DFT results

CdSnAs$_{2}$ (#26)
functional: PBE
total magnetic moment per formula unit: 0.00 μB

Al$_{3}$SbTe$_{3}$ (#160)
functional: r2SCAN
total spin moment: 0.00 μB/formula unit

Na$_{2}$Cd$_{3}$Pb (#194)
functional: r2SCAN
total spin moment: 0.00 μB/formula unit

NaTi$_{2}$Se$_{2}$S (#164)
functional: r2SCAN
net moment: 0.00 μB/formula unit

NaNi$_{4}$O$_{4}$F (#10)
functional: r2SCAN
magnetic moment: 0.00 μB per formula unit

NiMoO$_{3}$ (#11)
functional: r2SCAN+U
remark: the magnetic order is undecided
net magnetic moment per formula unit: 2.0 μB

hexagonal Li$_{2}$O$_{2}$
functional: PBE
total magnetic moment per formula unit: 0.00 μB

tetragonal WSi2 (I4/mmm)
functional: r2SCAN
magnetic moment per formula unit: 0.00 μB

Cr2TaNbC4 (Cmmm)
functional: HISS
remark: another spin order may be lower
magnetic moment: 5.29 μB/formula unit

KFe2F6 (P4/mmm)
functional: r2SCAN
total spin moment: 0.00 μB/formula unit

CsAlO2 (Fd-3m)
functional: r2SCAN
total magnetic moment: 0.00 μB/formula unit

Ac$_{2}$MgO$_{4}$ (#139)
functional: HSE06
total magnetic moment: 0.00 μB/formula unit

FeIr3 (I4/mmm)
functional: r2SCAN
total magnetic moment: 4.53 μB per formula unit

MnIn$_{15}$Te$_{7}$Se$_{16}$Cl (#8)
functional: r2SCAN+rVV10
remark: the magnetic order is undecided
net magnetic moment: 5.00 μB/formula unit

Pt$_{2}$B (#136)
functional: r2SCAN
net magnetic moment per formula unit: 0.00 μB

PbSn$_{2}$Br$_{2}$F$_{4}$ (#12)
functional: vdW-DF-cx
magnetic moment: 0.00 μB/formula unit

Rb2CuTaS4 (Fddd)
functional: r2SCAN
net magnetic moment per formula unit: 0.00 μB

LiPu$_{4}$F$_{10}$ (#2)
functional: r2SCAN+U
magnetic moment: 23.00 μB per formula unit

CuGaF$_{4}$ (#166)
functional: r2SCAN+rVV10
net magnetic moment: 0.10 μB per formula unit

AuAl$_{5}$Si$_{4}$ (#63)
functional: r2SCAN
net moment: 0.00 μB per formula unit

CrCdO$_{6}$I (#149)
functional: HSE06
remark: not the ground state
net moment: 3.00 μB/formula unit

Mn$_{2}$Cr$_{3}$AlS$_{8}$ (#166)
functional: HISS
remark: other calculations of this phase find no net moment
magnetic moment: 1.00 μB/formula unit

YbRhIn$_{2}$ (#63)
functional: r2SCAN
magnetic moment: 0.00 μB/formula unit

Ba2RuZnO6 (Fm-3m)
functional: r2SCAN
remark: not the ground state
net magnetic moment: 2.0 μB per formula unit

SrCa2O3 (Immm)
functional: r2SCAN
total magnetic moment: 0.00 μB/formula unit

Cs2SbF8 (C2/m)
functional: r2SCAN
net moment: 1.00 μB/formula unit

NaYGa$_{4}$ (#187)
functional: r2SCAN
total spin moment per formula unit: 0.00 μB

BaPd2P2 (I4/mmm)
functional: r2SCAN
net moment: 0.00 μB/formula unit

Ba7CdGa32O56 (C2)
functional: r2SCAN
net magnetic moment: 0.00 μB per formula unit

Ba$_{2}$AlTaO$_{6}$ (#164)
functional: r2SCAN
magnetic moment per formula unit: 0.00 μB

monoclinic FeAsO$_{4}$ (#14)
functional: HSE06
remark: not the ground state
net moment: 5.00 μB/formula unit

CuTiSnS4 (Imma)
functional: r2SCAN
magnetic moment: 0.00 μB per formula unit